DFT results

* Na3As [P63cm]: DD-r²SCANH with spin-orbit coupling bandgap difference (lowest direct − fundamental, DD-r2SCANH) 0.00 eV